crystal, symmetry, method, remark, result
orthorhombic Sr₃Al₂Sn₂, "Immm, no. 71", r2SCAN+SOC, "The undoped crystal's own electrons and holes change the coefficient by 10 μV/K or more up to 10²¹ per cm³ at 300 K, up to 10²¹ at 600 K and up to 10²¹ at 900 K, and the second set's often at heavier doping and lower temperature too. Those values, of which some even have their sign reversed, hang on the overlap, and on giving electrons and holes the same relaxation time. r2SCAN can close a real gap. HSE06 gives these bands no gap", "undoped conductivity over relaxation time (a, 300 K) 160 ×10¹⁸ per Ω m s; undoped conductivity over relaxation time (a, 600 K) 160 ×10¹⁸ per Ω m s; undoped conductivity over relaxation time (a, 900 K) 160 ×10¹⁸ per Ω m s; undoped conductivity over relaxation time (b, 300 K) 150 ×10¹⁸ per Ω m s; undoped conductivity over relaxation time (b, 600 K) 140 ×10¹⁸ per Ω m s; undoped conductivity over relaxation time (b, 900 K) 140 ×10¹⁸ per Ω m s"
orthorhombic Ba₂InSbS₅, "Cmc2₁, no. 36", r2SCAN+SOC, -, undoped conductivity over relaxation time (900 K) 0.0011 ×10¹⁸ per Ω m s
orthorhombic HfTe₅, "Cmcm, no. 63", HSE06+SOC, -, "undoped conductivity over relaxation time (c, 300 K) 0.79 ×10¹⁸ per Ω m s; undoped conductivity over relaxation time (c, 600 K) 5.7 ×10¹⁸ per Ω m s; undoped conductivity over relaxation time (c, 900 K) 15 ×10¹⁸ per Ω m s"
monoclinic KAu(SO₄)₂, "C2/c, no. 15", r2SCAN+SOC, "The holes are so heavy that they may hop rather than move in bands, which the calculation assumes", "undoped conductivity over relaxation time (best conducting, 900 K) 0.00013 ×10¹⁸ per Ω m s; undoped conductivity over relaxation time (second, 900 K) 8.1e-06 ×10¹⁸ per Ω m s; undoped conductivity over relaxation time (third, 900 K) 3e-06 ×10¹⁸ per Ω m s"
LaTiAsO2, Cmcm, r2SCAN+SOC, "The undoped crystal's own electrons and holes change the coefficient by 10 μV/K or more up to 10¹⁹ per cm³ at 300 K, up to 10²⁰ at 600 K and up to 10²⁰ at 900 K, and the second set's often at heavier doping and lower temperature too. Those values, of which some even have their sign reversed, hang on the overlap, and on giving electrons and holes the same relaxation time. r2SCAN can close a real gap. HSE06 gives these bands a gap of 0.04 eV", "undoped conductivity over relaxation time (a, 300 K) 5.6 ×10¹⁸ per Ω m s; undoped conductivity over relaxation time (a, 600 K) 10 ×10¹⁸ per Ω m s; undoped conductivity over relaxation time (a, 900 K) 17 ×10¹⁸ per Ω m s; undoped conductivity over relaxation time (b, 300 K) 0.27 ×10¹⁸ per Ω m s; undoped conductivity over relaxation time (b, 600 K) 0.39 ×10¹⁸ per Ω m s; undoped conductivity over relaxation time (b, 900 K) 0.48 ×10¹⁸ per Ω m s"
trigonal CaMg₂As₂, "P3̄m1, no. 164", HSE06+SOC, -, undoped conductivity over relaxation time (900 K) 0.00010 ×10¹⁸ per Ω m s
full-Heusler Ru₂TiSi, -, r2SCAN+SOC, "The undoped crystal's own electrons and holes change the coefficient by 10 μV/K or more up to 10¹⁹ per cm³ at 300 K, up to 10¹⁹ at 600 K and up to 10²⁰ at 900 K, and the second set's often at heavier doping and lower temperature too. Those values hang on the gap, and on giving electrons and holes the same relaxation time. HSE06 gives these bands a gap of 0.71 eV", undoped conductivity over relaxation time (300 K) 0.42 ×10¹⁸ per Ω m s; undoped conductivity over relaxation time (600 K) 2.4 ×10¹⁸ per Ω m s; undoped conductivity over relaxation time (900 K) 5.7 ×10¹⁸ per Ω m s
GeP2Se6, R3, HSE06+SOC, -, undoped conductivity over relaxation time (600 K) 0.00053 ×10¹⁸ per Ω m s; undoped conductivity over relaxation time (900 K) 0.023 ×10¹⁸ per Ω m s
cubic ordered Mg₀.₁₂₅Cd₀.₈₇₅Te, "F4̄3m, no. 216", HSE06+SOC, -, undoped conductivity over relaxation time (900 K) 0.00046 ×10¹⁸ per Ω m s
orthorhombic CaAu₂SnSe₄, "I222, no. 23", HSE06+SOC, -, undoped conductivity over relaxation time (900 K) 8.6e-05 ×10¹⁸ per Ω m s
monoclinic Y₃BiO₃, "C2/m, no. 12", r2SCAN+SOC, "The undoped crystal's own electrons and holes change the coefficient by 10 μV/K or more up to 10¹⁹ per cm³ at 600 K and up to 10¹⁹ at 900 K, and the second set's often at heavier doping and lower temperature too. Those values hang on the gap, and on giving electrons and holes the same relaxation time. r2SCAN usually makes a gap too narrow. HSE06 gives these bands a gap of 0.70 eV", "undoped conductivity over relaxation time (best conducting, 300 K) 0.0036 ×10¹⁸ per Ω m s; undoped conductivity over relaxation time (best conducting, 600 K) 0.82 ×10¹⁸ per Ω m s; undoped conductivity over relaxation time (best conducting, 900 K) 5.8 ×10¹⁸ per Ω m s; undoped conductivity over relaxation time (second, 300 K) 0.00038 ×10¹⁸ per Ω m s; undoped conductivity over relaxation time (second, 600 K) 0.064 ×10¹⁸ per Ω m s; undoped conductivity over relaxation time (second, 900 K) 0.38 ×10¹⁸ per Ω m s"
orthorhombic Cu₃TaSe₂S₂, "Cmm2, no. 35", r2SCAN+SOC, -, "undoped conductivity over relaxation time (a, 900 K) 0.00012 ×10¹⁸ per Ω m s; undoped conductivity over relaxation time (b, 900 K) 0.00012 ×10¹⁸ per Ω m s; undoped conductivity over relaxation time (c, 900 K) 0.00011 ×10¹⁸ per Ω m s"
β-K₂Te₂, "P6₃/mmc, no. 194", r2SCAN+SOC, "The undoped crystal's own electrons and holes change the coefficient by 10 μV/K or more up to 10¹⁹ per cm³ at 900 K, and the second set's often at heavier doping and lower temperature too. Those values hang on the gap, and on giving electrons and holes the same relaxation time. r2SCAN usually makes a gap too narrow. HSE06 gives these bands a gap of 1.19 eV", undoped conductivity over relaxation time (600 K) 0.0024 ×10¹⁸ per Ω m s; undoped conductivity over relaxation time (900 K) 0.045 ×10¹⁸ per Ω m s
monoclinic Sr₄Sn₄O₁₁, "Pm, no. 6", HSE06+SOC, -, "undoped conductivity over relaxation time (best conducting, 600 K) 0.012 ×10¹⁸ per Ω m s; undoped conductivity over relaxation time (best conducting, 900 K) 0.16 ×10¹⁸ per Ω m s; undoped conductivity over relaxation time (second, 600 K) 0.0089 ×10¹⁸ per Ω m s; undoped conductivity over relaxation time (second, 900 K) 0.12 ×10¹⁸ per Ω m s; undoped conductivity over relaxation time (third, 600 K) 0.0075 ×10¹⁸ per Ω m s; undoped conductivity over relaxation time (third, 900 K) 0.10 ×10¹⁸ per Ω m s"
AgCdInSe3, Cm, HSE06+SOC, -, undoped conductivity over relaxation time (600 K) 0.0047 ×10¹⁸ per Ω m s; undoped conductivity over relaxation time (900 K) 0.081 ×10¹⁸ per Ω m s
orthorhombic YAlC, "Cmcm, no. 63", r2SCAN+SOC, "The undoped crystal's own electrons and holes change the coefficient by 10 μV/K or more up to 10²¹ per cm³ at 300 K, up to 10²¹ at 600 K and up to 10²¹ at 900 K, and the second set's often at heavier doping and lower temperature too. Those values, of which some even have their sign reversed, hang on the overlap, and on giving electrons and holes the same relaxation time. r2SCAN can close a real gap. HSE06 gives these bands no gap", "undoped conductivity over relaxation time (c, 300 K) 230 ×10¹⁸ per Ω m s; undoped conductivity over relaxation time (c, 600 K) 230 ×10¹⁸ per Ω m s; undoped conductivity over relaxation time (c, 900 K) 230 ×10¹⁸ per Ω m s"
monoclinic InAsS, "P2₁/m, no. 11", HSE06+SOC, -, undoped conductivity over relaxation time (300 K) 11 ×10¹⁸ per Ω m s; undoped conductivity over relaxation time (900 K) 23 ×10¹⁸ per Ω m s
triclinic ordered Sb₂Se₂.₂₅S₀.₇₅, "P1̄, no. 2", r2SCAN+SOC, "The undoped crystal's own electrons and holes change the coefficient by 10 μV/K or more up to 10¹⁸ per cm³ at 900 K, and the second set's often at heavier doping and lower temperature too. Those values hang on the gap, and on giving electrons and holes the same relaxation time. r2SCAN usually makes a gap too narrow. In the DFT code and without spin-orbit coupling, HSE06 gives these bands a gap of 1.48 eV", "undoped conductivity over relaxation time (best conducting, 600 K) 0.00050 ×10¹⁸ per Ω m s; undoped conductivity over relaxation time (best conducting, 900 K) 0.029 ×10¹⁸ per Ω m s; undoped conductivity over relaxation time (second, 600 K) 0.00015 ×10¹⁸ per Ω m s; undoped conductivity over relaxation time (second, 900 K) 0.0086 ×10¹⁸ per Ω m s; undoped conductivity over relaxation time (third, 600 K) 4.8e-05 ×10¹⁸ per Ω m s; undoped conductivity over relaxation time (third, 900 K) 0.0026 ×10¹⁸ per Ω m s"
tetragonal Cu₂InGaSe₄, "I4̄, no. 82", r2SCAN+SOC, "The undoped crystal's own electrons and holes change the coefficient by 10 μV/K or more up to 10¹⁹ per cm³ at 600 K and up to 10²⁰ at 900 K, and the second set's often at heavier doping and lower temperature too. Those values, of which some even have their sign reversed, hang on the gap, and on giving electrons and holes the same relaxation time. r2SCAN usually makes a gap too narrow. HSE06 gives these bands a gap of 1.03 eV", "undoped conductivity over relaxation time (a, 300 K) 0.0072 ×10¹⁸ per Ω m s; undoped conductivity over relaxation time (a, 600 K) 0.28 ×10¹⁸ per Ω m s; undoped conductivity over relaxation time (a, 900 K) 1.1 ×10¹⁸ per Ω m s; undoped conductivity over relaxation time (c, 300 K) 0.0069 ×10¹⁸ per Ω m s; undoped conductivity over relaxation time (c, 600 K) 0.26 ×10¹⁸ per Ω m s; undoped conductivity over relaxation time (c, 900 K) 1.0 ×10¹⁸ per Ω m s"
trigonal Ca₃Cu₂Zn₂P₄, "P3̄m1, no. 164", r2SCAN+SOC, "The undoped crystal's own electrons and holes change the coefficient by 10 μV/K or more up to 10¹⁸ per cm³ at 300 K, up to 10¹⁹ at 600 K and up to 10²⁰ at 900 K, and the second set's often at heavier doping and lower temperature too. Those values hang on the gap, and on giving electrons and holes the same relaxation time. r2SCAN usually makes a gap too narrow. HSE06 gives these bands a gap of 0.64 eV", undoped conductivity over relaxation time (300 K) 0.11 ×10¹⁸ per Ω m s; undoped conductivity over relaxation time (600 K) 1.5 ×10¹⁸ per Ω m s; undoped conductivity over relaxation time (900 K) 4.5 ×10¹⁸ per Ω m s
monoclinic Ag₂Al₂Te₃S, "C2, no. 5", r2SCAN+SOC, -, undoped conductivity over relaxation time (900 K) 0.00017 ×10¹⁸ per Ω m s
triclinic C₁₁H₉CuIN₃O, "P1̄, no. 2", r2SCAN+SOC, "The undoped crystal's own electrons and holes change the coefficient by 10 μV/K or more up to 10¹⁹ per cm³ at 900 K, and the second set's often at heavier doping and lower temperature too. Those values, of which some even have their sign reversed, hang on the gap, and on giving electrons and holes the same relaxation time. r2SCAN usually makes a gap too narrow. HSE06 gives these bands a gap of 2.62 eV; The holes are so heavy that they may hop rather than move in bands, which the calculation assumes", "undoped conductivity over relaxation time (best conducting, 900 K) 0.0023 ×10¹⁸ per Ω m s; undoped conductivity over relaxation time (second, 900 K) 0.00076 ×10¹⁸ per Ω m s; undoped conductivity over relaxation time (third, 900 K) 0.00019 ×10¹⁸ per Ω m s"
CaCuScSeS2, Cmcm, r2SCAN+SOC, "The undoped crystal's own electrons and holes change the coefficient by 10 μV/K or more up to 10¹⁸ per cm³ at 900 K, and the second set's often at heavier doping and lower temperature too. Those values hang on the gap, and on giving electrons and holes the same relaxation time. r2SCAN usually makes a gap too narrow. HSE06 gives these bands a gap of 1.64 eV", "undoped conductivity over relaxation time (a, 600 K) 0.00081 ×10¹⁸ per Ω m s; undoped conductivity over relaxation time (a, 900 K) 0.039 ×10¹⁸ per Ω m s; undoped conductivity over relaxation time (b, 600 K) 9.2e-05 ×10¹⁸ per Ω m s; undoped conductivity over relaxation time (b, 900 K) 0.0039 ×10¹⁸ per Ω m s; undoped conductivity over relaxation time (c, 600 K) 0.00035 ×10¹⁸ per Ω m s; undoped conductivity over relaxation time (c, 900 K) 0.017 ×10¹⁸ per Ω m s"
triclinic Cu₂ZnSnSeS₃, "P1, no. 1", HSE06+SOC, -, undoped conductivity over relaxation time (600 K) 5.5e-05 ×10¹⁸ per Ω m s; undoped conductivity over relaxation time (900 K) 0.0047 ×10¹⁸ per Ω m s